Simulation summary

| Formula | Space group | Theory | Remark | Result |
|---|---|---|---|---|
| SrRhIrB2 | I-4m2 | r²SCAN | - | unit cell volume (10 atoms) 161.7 Å³ |
| orthorhombic MgGd2O4 | Pnma, orthorhombic | r²SCAN | - | cell volume V (28 atoms) 413.6 Å³ |
| trigonal InScTe3 | P3m1, trigonal | r2SCAN+rVV10 | - | unit-cell volume 166.6 Å³; number of formula units Z 1 |
| triclinic K15Ga7Al8O28NH2F3 | P1, triclinic | HSE06 | - | volume of the conventional unit cell (64 atoms) 960.0 Å³ |
| hexagonal Zn3Pd2Sr | P6/mmm, hexagonal | MS2 | - | volume of the unit cell 107.7 Å³; number of atoms in the cell 6 |
| hexagonal GaYIn | P-62m, hexagonal | GGA-PBEsol | - | conventional cell volume 200.0 Å³; number of formula units Z 3 |
| copper (Cu) | - | BEEF-vdW | - | unit cell volume 49.12 Å³; number of atoms in the cell 4 |
| monoclinic AlCsSe2 | C2/c, monoclinic | HSE06 | - | unit cell volume 569.0 Å³; number of formula units Z 4 |
| cubic InHg7 | Fm-3m, cubic | HISS | - | cell volume V 822.3 Å³; number of formula units Z 4 |
| tetragonal InB2N2P | I-4m2, tetragonal | MACE-MPA-0 (machine-learned potential) | doubtful: it relaxed to a cell whose proportions differ from the given one's by over 8% | volume of the conventional unit cell (Z = 2) 127.4 Å³; volume per atom 10.62 Å³ |
| HfZrO4 | Pban | GGA-PBEsol | - | cell volume (12 atoms) 131.3 Å³; volume per atom 10.95 Å³ |
| orthorhombic RbPSe6 | Pca2_1, orthorhombic | rev-vdW-DF2 | - | volume of the conventional unit cell (32 atoms) 909.4 Å³ |
| LaCrAl11 | C2/m | r²SCAN | - | cell volume V (26 atoms) 450.3 Å³ |
| CuInTe2 | I-42d | r²SCAN | - | volume of the unit cell 485.0 Å³; number of atoms in the cell 16 |
| La2AuGe3 | P-6m2 | r²SCAN | - | unit-cell volume 144.6 Å³; number of atoms in the cell 6 |
| monoclinic NbCu2O3 | Pc, monoclinic | r²SCAN | - | unit-cell volume 836.6 Å³; number of formula units Z 12; volume per atom 11.62 Å³ |
| Zr3Zn2Ga4 | C2/m | r²SCAN | - | unit-cell volume 309.1 Å³; number of atoms in the cell 18 |
| Hf4Zr4Ir4CoNi3 | P-43m | SevenNet-l3i5 (machine-learned potential) | - | unit cell volume (16 atoms) 274.8 Å³; volume per atom 17.17 Å³ |
| CuSe3Br | Pmna | r2SCAN+rVV10 | - | conventional cell volume (20 atoms) 497.4 Å³ |
| tetragonal Pd2BaPAs | P4mm, tetragonal | PET-OMat-S (machine-learned potential) | - | unit cell volume 109.8 Å³; number of atoms in the cell 5; volume per atom 21.96 Å³ |
| LiVO2 | P63/mmc | GGA-PBEsol | - | cell volume 63.76 Å³; number of atoms in the cell 8 |
| orthorhombic Pd5Lu2B4 | Fmmm, orthorhombic | HSEsol+SOC | - | conventional cell volume 576.8 Å³; number of formula units Z 4 |
| rhombohedral CuGdO3 | R-3c, rhombohedral | HSE06 | - | unit-cell volume (hexagonal axes) 324.9 Å³; number of formula units Z 6; volume per atom 10.83 Å³ |
| Hf3TaC4 | Cmmm | r²SCAN | - | volume of the unit cell (Z = 2) 193.3 Å³ |
| rock-salt TaC | Fm-3m | r²SCAN | - | cell volume V (Z = 4) 88.82 Å³; volume per atom 11.10 Å³ |
| ferrite (elemental iron) | - | MEAM (force field) | - | unit cell volume 23.48 Å³; number of atoms in the cell 2; volume per atom 11.74 Å³ |
| BaGeO3 | P212121 | rigid-ion Morse (force field) | - | volume of the unit cell 352.4 Å³; number of formula units Z 4 |
| tetragonal CaSbTe2F | P4/nmm, tetragonal | PET-MAD-S 1.6+D3(BJ) (machine-learned potential) | - | unit cell volume 264.8 Å³; number of atoms in the cell 10 |
| iridium (Ir) | - | GFN1-xTB (tight binding) | - | unit cell volume (4 atoms) 60.91 Å³ |
| hexagonal diplatinum silicide (Pt2Si) | P-62m, hexagonal | GGA-PBEsol | - | unit cell volume (9 atoms) 129.3 Å³ |
| tetragonal V2ScLuO8 | I-4m2, tetragonal | r²SCAN | - | unit cell volume 293.7 Å³; number of atoms in the cell 24 |
| tetragonal Pt4Ca3Sr | P4/mmm, tetragonal | r²SCAN | - | unit cell volume (8 atoms) 174.1 Å³; volume per atom 21.76 Å³ |